Computed values

PBEsol+DMFT run on Pd2AgCu2In in P-6m2, on the lattice of Ni2AgCu2In finished: electronic specific heat coefficient = 4.230 mJ/(mol K²)